Simulation summary

MnCuZn₂ [P4/mmm] was studied in DFT-PBE, where its cell volume V equals 52.86 Å³, its number of formula units Z equals 1 and its volume per atom equals 13.21 Å³.
Within MACE-MPA-0+D3(BJ) (machine-learned potential), Ca₃ZnN₂O [P4/mmm] is found to have a cell volume V of 105.6 Å³ and a number of formula units Z of 1.
TaNbN [P3̄m1] was studied in DFT (r2SCAN), where its cell volume V (6 atoms) equals 81.01 Å³ and its volume per atom equals 13.50 Å³.
Y₂WSiO₈ [I4̄] was studied in hybrid DFT (HSE06), where its cell volume V (Z = 2) equals 277.7 Å³.
Within DFT (r2SCAN), La5Bi3Br [P63/mcm] is found to have a cell volume V (18 atoms) of 574.0 Å³.
Within DFT (r2SCAN), AuGeAs [R3m] is found to have a cell volume V (hexagonal axes, 9 atoms) of 217.9 Å³.
Within r2SCAN+SOC, AuAg₃In₂ [Amm2] is found to have a cell volume V of 226.5 Å³ and a number of formula units Z of 2.
RaInP [Pnma] was studied in r2SCAN+rVV10, where its cell volume V (Z = 4) equals 380.9 Å³.
Within hybrid DFT (HSE06), CsCuGeSe₃ [P42₁2] is found to have a cell volume V of 1610 Å³ and a number of atoms in the cell of 48.
Y₅Ag [P4/mmm] was studied in vdW-DF3-opt1, where its cell volume V (Z = 1) equals 169.9 Å³.
Within PET-MAD-S 1.6 (machine-learned potential), Sc₂BN₃ [I4/mmm] is found to have a cell volume V (12 atoms) of 129.1 Å³.
Within DFT (r2SCAN), Mn₃Ru₃GeAs₂ [P6̄2m] is found to have a cell volume V of 132.0 Å³ and a number of atoms in the cell of 9.
Sr₂In₂Bi [Cmmm] was studied in MACE-MPA-0 (machine-learned potential) (remark: doubtful: it relaxed to a cell whose proportions differ from the given one's by over 8%), where its cell volume V equals 328.9 Å³ and its number of atoms in the cell equals 10.
Nb₅Al [Cmmm] was studied in SevenNet-l3i5 (machine-learned potential), where its cell volume V equals 215.8 Å³ and its number of formula units Z equals 2.
Within DFT-PBEsol, NbGe₂ [Pnma] is found to have a cell volume V of 200.3 Å³ and a number of formula units Z of 4.
Zr₂N₂Te [P6₃/mmc] was studied in hybrid DFT (HSE06), where its cell volume V (Z = 2) equals 164.9 Å³.